tetragonal BeSnP₂ in I4̄2d, no. 122, temperature: 300 by r2SCAN => κL along c at 300 K (r2SCAN-BTE) 33.20 W m⁻¹ K⁻¹, κL(isotopically pure)/κL(natural) − 1 (r2SCAN, 300 K) 18.3 %
Sr2ScNbO6 in P21/c, temperature: 300 by r2SCAN => κL along c at 300 K (r2SCAN-BTE) 3.21 W m⁻¹ K⁻¹
rhombohedral GaAl₄Sb₅ in R3m, no. 160, temperature: 300 by r2SCAN => κL along c at 300 K (r2SCAN-BTE) 28.82 W m⁻¹ K⁻¹
rhombohedral ZnInPS in R3m, no. 160, temperature: 300 by r²SCAN+rVV10 => κL along c at 300 K (r2SCAN-BTE) 16.81 W m⁻¹ K⁻¹
NiAs-type MgTe in P63/mmc, temperature: 300 by r2SCAN => κL along c at 300 K (r2SCAN-BTE) 3.30 W m⁻¹ K⁻¹
tetragonal CuMg₂GaSe₄ in I4̄, no. 82, temperature: 300, grain: 20 by r2SCAN => κL along c at 300 K (r2SCAN-BTE) 6.44 W m⁻¹ K⁻¹
Sc3Ga5O12 in Pm, temperature: 300 by r2SCAN => κL along c at 300 K (r2SCAN-BTE) 10.50 W m⁻¹ K⁻¹
trigonal ZnInNS in P3m1, no. 156, temperature: 300, grain: 20 by r²SCAN+rVV10 => κL along c at 300 K (r2SCAN-BTE) 30.50 W m⁻¹ K⁻¹
TaBO4 in I41/amd, temperature: 300, grain: 1000 by r2SCAN => κL along c at 300 K (r2SCAN-BTE) 52.05 W m⁻¹ K⁻¹
wurtzite magnesium sulfide, temperature: 300, grain: 20 by r²SCAN+rVV10 => κL along c at 300 K (r2SCAN-BTE) 40.06 W m⁻¹ K⁻¹
rhombohedral Bi2Te3 in R-3m, temperature: 300 by r²SCAN+rVV10 => κL along c at 300 K (r2SCAN-BTE) 0.75 W m⁻¹ K⁻¹; vs lab value: thermal conductivity 0.7 W/(m K) (along c, 300 K, lattice part)
tetragonal Hg₂CdZnS₄ in P4̄2m, no. 111, temperature: 300 by r²SCAN+rVV10 => κL along c at 300 K (r2SCAN-BTE) 0.73 W m⁻¹ K⁻¹
monoclinic SrSn₂O₃ in P2₁/c, no. 14, temperature: 300 by r²SCAN+rVV10 => κL along c at 300 K (r2SCAN-BTE) 3.54 W m⁻¹ K⁻¹
tetragonal BaNiC₂ in P4₁, no. 76, temperature: 300 by r²SCAN+rVV10 => κL along c at 300 K (r2SCAN-BTE) 3.51 W m⁻¹ K⁻¹
monoclinic Cs₂ZnSnTe₄ in C2/c, no. 15, temperature: 300 by r²SCAN+rVV10 => κL along c at 300 K (r2SCAN-BTE) 0.21 W m⁻¹ K⁻¹
orthorhombic MgCdSeS in Pca2₁, no. 29, temperature: 300 by r2SCAN => κL along c at 300 K (r2SCAN-BTE) 5.90 W m⁻¹ K⁻¹
tetragonal Be₂GeS₄ in I4̄, no. 82, temperature: 300 by r²SCAN+rVV10 => κL along c at 300 K (r2SCAN-BTE) 23.41 W m⁻¹ K⁻¹
monoclinic ScSbO₄ in P2/c, no. 13, temperature: 300 by r2SCAN => κL along c at 300 K (r2SCAN-BTE) 18.04 W m⁻¹ K⁻¹
AgZnGaTe3 in C2221, temperature: 300 by r2SCAN => κL along c at 300 K (r2SCAN-BTE) 3.19 W m⁻¹ K⁻¹
monoclinic SiO₂ (silica) in C2/m, no. 12, temperature: 300 by r2SCAN => κL along c at 300 K (r2SCAN-BTE) 6.74 W m⁻¹ K⁻¹; vs lab value: SiO2 (low quartz, P3121): thermal conductivity 10 W/(m K) (single crystal, along c, 298 K)
FeRuP8 in C2, temperature: 300 by r2SCAN => κL along c at 300 K (r2SCAN-BTE) 37.78 W m⁻¹ K⁻¹, κL(isotopically pure)/κL(natural) − 1 (r2SCAN, 300 K) 4.0 %
hexagonal YAgO₂ in P6₃/mmc, no. 194, temperature: 300 by r2SCAN => κL along c at 300 K (r2SCAN-BTE) 25.25 W m⁻¹ K⁻¹, phonon thermal conductivity divided by linear expansion coefficient at 300 K from r2SCAN 4.96 MW/m